crystal, symmetry, functional, result
HfSiO₄, "I4̄m2, No. 119", rMS-RPBEl, volume of the unit cell (Z = 2) 278.9 Å³; volume per atom 23.24 Å³
In₂PAs, "I4̄2d, No. 122", GFN1-xTB (tight binding), volume of the unit cell 435.9 Å³; number of formula units Z 4
PbSi₄GeC₄, "Cm, No. 8", r2SCAN, volume of the unit cell 269.1 Å³; number of atoms in the cell 20
TaNi, "P4/nmm, No. 129", PBEsol, volume of the unit cell (4 atoms) 56.29 Å³
BaSbAs, P21/m, PET-MAD-S 1.6 (machine-learned potential), volume of the unit cell 196.2 Å³; number of atoms in the cell 6; volume per atom 32.69 Å³
BaIrAlO₆, "P3̄1c, No. 163", PBEsol, volume of the unit cell (18 atoms) 254.8 Å³
ZrTeSe, "P3m1, No. 156", HSE06+D3, volume of the unit cell 77.79 Å³; number of atoms in the cell 3
Cu₂PSe₃, "P2₁/c, No. 14", r²SCAN+rVV10, volume of the unit cell (Z = 4) 517.0 Å³; volume per atom 21.54 Å³
Ba₂₄Ge₇WO₄₀, "I4̄m2, No. 119", r²SCANh, volume of the unit cell 2501 Å³; number of formula units Z 2
TiZn₂Si, "P4/mmm, No. 123", SOGGA, volume of the unit cell (4 atoms) 54.67 Å³
RbNaMg2Bi2, P4mm, r2SCAN, volume of the unit cell (6 atoms) 203.2 Å³
Ag₂PbMnCl₆, "R3̄, No. 148", r2SCAN, "volume of the unit cell (hexagonal axes, 30 atoms) 780.9 Å³; volume per atom 26.03 Å³"
Ti₄GaB₂S, "P6̄m2, No. 187", TM, volume of the unit cell (Z = 1) 110.4 Å³
Mo4InGeC2, P-6m2, PET-OMat-S (machine-learned potential), volume of the unit cell (Z = 1) 112.7 Å³
PbMg₄S₃Se₂, "I4mm, No. 107", PET-OMAD-S (machine-learned potential), volume of the unit cell (20 atoms) 427.2 Å³; volume per atom 21.36 Å³
CaV7O12, Im-3, SevenNet-0 (machine-learned potential), volume of the unit cell 436.1 Å³; number of atoms in the cell 40